| Compound | Space group | Case | Theory | Work function φ [eV] |
|---|---|---|---|---|
| Lu5Pb3Ge | C2/m | (001) surface | r²SCAN | 3.54 |